{"compound": "SrZrN2", "space_group": "#166", "method": "HSE06", "theoretical bandgap [eV]": 1.17}